DFT results

compound  symmetry  system  method  remark  result
Al4TiO8  C2/m, #12  gadolinium dopant on a titanium site (Gd_Ti)  r2SCAN with HSE06 band edges  further charges may be stable  spectral width of the emission at T = 300 K (e⁻ capture, initial q = 0) 0.81 eV
silver indium tungstate  P2/c, #13  indium antisite on the silver site (In_Ag)  r2SCAN with HSE06 band edges  further charges may be stable  free-to-bound emission linewidth at 300 K (hole capture in charge state 0) 0.48 eV